Simulation summary

La$_3$GaO$_6$ in Cmc2$_1$ was studied in DFT-r2SCAN, where its magnetic moment per atom equals 0.0 μB per atom.
Within DFT-r2SCAN, a (100)-oriented In$_2$F$_3$ surface in C2/m (top layer In, then F) is found to have a surface energy per unit area of 0.1 J/m².
Within r2SCAN with HSE06 band edges, Eu on In's site in PtIn6Ge2O9 in Fm-3m is found to have a zero-phonon transition energy for hole capture by the q = 0 defect of 1.66 eV, a Franck–Condon shift for hole capture at charge 0 of 0.41 eV, an avg. phonon energy (h⁺ capture at q = 0) of 53 meV and a luminescence peak if a centre of charge 0 captures a hole radiatively of 1.25 eV.
Within DFT-r2SCAN, La4AuO7 in C2/m is found to have a spectral position of the reflectivity minimum of 660 nm and a dip reflectivity R$_{dip}$ of 11 %.
Within DFT-HSE06, a (100)-oriented Y$_2$ScGe$_2$ surface in P4/mbm (14.5 Å thick film) is found to have an average DOS within approximately ±0.2 eV of the Fermi level of 0.505 states/eV per atom.
KAgZrTeSeS in P2$_1$/m was studied in r2SCAN+rVV10, where its zirconium electric field gradient (V$_{zz}$) equals -4.03 ×10²¹ V/m², its η$_Q$(Zr) equals 0.76, its absolute value of the nuclear quadrupole coupling constant of zirconium equals 17.1 MHz, its position of the highest-frequency peak in the zirconium NQR spectrum equals 4.72 MHz, its tellurium electric field gradient (V$_{zz}$) equals 15.0 ×10²¹ V/m² and its η$_Q$(Te) equals 0.84.
Within r2SCAN + SOC, distorted antiperovskite Ca$_3$AsN is found to have an intrinsic S$_{aa}$(900 K) of -55 μV/K, a thermoelectric power of the undoped crystal parallel to the b axis at 900 K of -181 μV/K, a Seebeck tensor component S$_{cc}$ at 600 K without doping of -60 μV/K and a Seebeck tensor component S$_{cc}$ at 900 K without doping of -72 μV/K.
PdNiSn in P2$_1$/m was studied in DFT-PBEsol, where its cell volume per atom equals 15 Å3/atom.
LaBiSe3 in Cmcm was studied in DFT-HSE06, where its calculated E$_g$ equals 1.3 eV.
CuGa$_3$Bi$_2$Se$_2$ in P-4m2 was studied in PET-OMat-S (machine-learned potential), where its lowest optical phonon frequency at Γ (imaginary shown as negative) equals 26.30 cm⁻¹.
La$_2$NiPdZn in Imm2 was studied in DFT-PBEsol, where its lowest optical phonon frequency at Γ (imaginary shown as negative) equals 77.30 cm⁻¹.
Within DFT-r2SCAN, a (010)-oriented Sr$_3$TiTa$_4$O$_{15}$ surface in Pc (remark: may be polar) is found to have a surface energy per unit area of 1.4 J/m².
CB electrons in YBi$_2$O$_4$F in P4/mmm was studied in r2SCAN + SOC, where its largest ratio of power factor to scattering time at 300 K equals 2.3 ×10¹⁰ W/(m K² s), its largest ratio of power factor to scattering time at 600 K equals 6.3 ×10¹⁰ W/(m K² s) and its largest ratio of power factor to scattering time at 900 K equals 11 ×10¹⁰ W/(m K² s).
Ta$_4$Co$_2$C in Fd-3m was studied in DFT-r2SCAN (remark: metallic, and in good metals electrons carry most of the heat), where its K/μ equals 1.95, its longitudinal wave velocity equals 5.36 km s⁻¹, its shear-wave speed c$_s$ equals 2.96 km s⁻¹, its Debye-averaged speed of sound equals 3.30 km s⁻¹, its Debye temperature equals 407 K and its κ$_{min}$ equals 1.1 W/mK.
a (151)-oriented AgBi$_5$Nb$_4$O$_{18}$ surface in Cm was studied in band alignment in G0W0 (on r2SCAN's bands) (remark: from the mean of two unlike faces), where its surface G₀W₀ ionisation potential (IP) equals 7.35 eV and its depth of the G0W0 quasiparticle conduction band edge below the vacuum level equals 3.66 eV.
a (100)-oriented Fe$_3$Co surface in I4/mmm (top layer Fe$_3$Co, then Fe$_3$Co) was studied in DFT-r2SCAN, where its site-projected magnetic moment of the outermost Fe atoms equals 3.00 μ_B and its site-projected magnetic moment of the outermost Co atoms equals 1.96 μ_B.
Sc$_4$Pt$_2$Zn$_5$ in P2/m was studied in DFT-r2SCAN, where its mean Sc Bader volume equals 11.7 Å3, its mean Pt Bader volume equals 24.1 Å3 and its mean Zn Bader volume equals 20.9 Å3.
Within DFT-r2SCAN, La$_2$PtSi in P2$_1$/m is found to have a cell volume per atom of 26 Å3/atom.
UFe2Si2 in I4/mmm, No. 139 ((001) biaxial strain, ε = +2.25%) was studied in DFT-PBEsol, where its lowest optical phonon frequency at Γ (imaginary shown as negative) equals 98.70 cm⁻¹.
Y$_6$IrO$_{12}$ in R-3 (300 K) was studied in DFT-r2SCAN, where its κ$_{ph}$ equals 5.5 W/mK, its isotopically pure lattice thermal conductivity equals 5.5 W/mK, its lattice thermal conductivity at a crystallite size of 100 nm equals 3.6 W/mK, its thermal diffusivity α (lattice only) equals 2.2 mm²/s, its ρc_v equals 2.43 MJ/(m³ K) and its mode-heat-capacity-weighted average anharmonic linewidth as a percentage of frequency equals 2.1.
Vac$_{\mathrm{Al}}$ in AlSnSbO$_6$ in P-31c was studied in r2SCAN with HSE06 band edges (remark: further charges may be stable), where its ε(2−/3−) − E$_v$ equals 2.52 eV and its E$_c$ − ε(2−/3−) equals 1.04 eV.
Within DFT-HSE06, P on Se's site in 2H-WSe2 in P63/mmc is found to have an ε(0/1−) − E$_v$ of 0.15 eV and an E$_c$ − ε(0/1−) of 1.30 eV.
CsRb(ClO$_3$)$_2$ in C2/c was studied in DFT-r2SCAN, where its m*$_{DOS}$ (electrons) equals 9.7 m_e, its N$_c$ at 300 K equals 7.6e+20 cm^-3, its ΔE to next CB equals 0.00 eV, its hole eff. mass equals 13 m_e, its m$_{dh}$* equals 11 m_e and its hole effective density of states (Nv) at 300 K equals 9.8e+20 cm^-3.
Within DFT-PBEsol, Ba6SnGeO2 in P4/mmm (1 + 1 superlattice) is found to have a cell volume per atom of 31 Å3/atom.
NiSnO$_3$ in R-3 (ε_[11-20] = -1.5%, uniaxial) was studied in DFT-HSE06, where its magnetic moment per atom equals 0.4 μB per atom.
LaRuGeN in P4/nmm was studied in DFT-r2SCAN, where its color coordinate L* equals 67, its CIELAB a* equals -2, its colour coordinate b* equals 2 and its C* value in CIELAB color space equals 3.
Y$_4$Rh$_3$Si in Pmm2 was studied in DFT-r2SCAN, where its silicon electric field gradient (V$_{zz}$) equals -0.57 ×10²¹ V/m² and its η$_Q$(Si) equals 0.93.
Zr$_4$WC$_5$ in R-3m was studied in DFT-r2SCAN (remark: metallic, and in good metals electrons carry most of the heat), where its K/μ equals 1.40, its longitudinal wave velocity equals 7.88 km s⁻¹, its shear-wave speed c$_s$ equals 4.77 km s⁻¹, its Debye-averaged speed of sound equals 5.27 km s⁻¹, its Debye temperature equals 678 K and its κ$_{min}$ equals 1.8 W/mK.
BaCaSn$_2$O$_6$ in R32 was studied in DFT-HSE06, where its calculated minimum direct band gap equals 3.438 eV.
Within DFT-r2SCAN, ScAmO$_3$ in Pnma is found to have a m(Am) of 5.40 μ_B.
P$_{\mathrm{i}}$ in Cu$_5$Ge$_2$ in Cmcm was studied in DFT-r2SCAN, where its net spin moment change of the simulation cell after inserting one phosphorus atom equals 0.00 μ_B.
Within DFT-r2SCAN, IrIn$_2$ in C2/m (+4.5% (001) biaxial strain) is found to have a distance from In to its farthest first-shell neighbor of 3.362 Å and a strain along the (001) plane normal of -5.167 %.